DFT results

Formula  Space group  Functional  Result
NbMn₂  P6₃/mmc  rVV10  cell volume V 161.0 Å³; number of formula units Z 4
CoPt₃Bi₈  P2/m  r²SCAN+rVV10  cell volume V 305.3 Å³; number of formula units Z 1
PdBr₂  C2/c  DFT (LDA)  cell volume V 297.5 Å³; number of atoms in the cell 12; volume per atom 24.79 Å³
B2AlP3  Imm2  DFT (PBEsol)  cell volume V (Z = 2) 169.8 Å³
Cs₂NaAlBr₆  Fm3̄m  PET-MAD-S 1.6 (machine-learned potential)  cell volume V 1293 Å³; number of formula units Z 4
beta-TiCl₃  -  HSE06+D3  cell volume V 188.2 Å³; number of formula units Z 2; volume per atom 23.53 Å³
Lu3Se4  I4/mmm  r²SCAN+rVV10  cell volume V 341.9 Å³; number of formula units Z 2; volume per atom 24.42 Å³
AuCu2Al3  P4/mmm  OFR2  cell volume V (6 atoms) 84.69 Å³
TiMo₃Se₇Te  P3m1  r²SCAN+D3(BJ)  cell volume V (12 atoms) 256.8 Å³; volume per atom 21.40 Å³
Rb₂AgNbS₄  Fddd  DFT (r2SCAN)  cell volume V 1930 Å³; number of formula units Z 8
InAl5N5Sb  P3m1  DFT (r2SCAN)  cell volume V 166.3 Å³; number of formula units Z 1
Nb₃V₂Tl  Cmmm  PET-OMat-S (machine-learned potential)  cell volume V (12 atoms) 210.4 Å³